Simulation summary

At the PBEsol level, Mg2LiCd3Cu2 [C222] (remark: without LO-TO splitting) shows a top zone-centre optical mode of 355 1/cm.
According to PBEsol, YCuAl4Ge2 [R-3m] (remark: without LO-TO splitting) has a top zone-centre optical mode of 311 1/cm.
According to r2SCAN, VPd [Pmma] (remark: without LO-TO splitting) has a top zone-centre optical mode of 237 1/cm.
At the r2SCAN level, PtGaTaO6 [P4_2nm] (remark: without LO-TO splitting) shows a top zone-centre optical mode of 832 1/cm.
According to MACE-MPA-0 (machine-learned potential), CaCdCu4O6 [Pmm2] (remark: without LO-TO splitting) has a top zone-centre optical mode of 555 1/cm.
At the r²SCAN+U+rVV10 level, NH4Fe(HPO3)2 [P6_3mc] (remark: has imaginary modes; without LO-TO splitting) shows a top zone-centre optical mode of 3472 1/cm.
At the r2SCAN level, LaScO3 [Imma] (remark: without LO-TO splitting) shows a top zone-centre optical mode of 694 1/cm.
According to PET-OMAD-S (machine-learned potential), Ga3AlAs4 [P3m1] (remark: without LO-TO splitting) has a top zone-centre optical mode of 357 1/cm.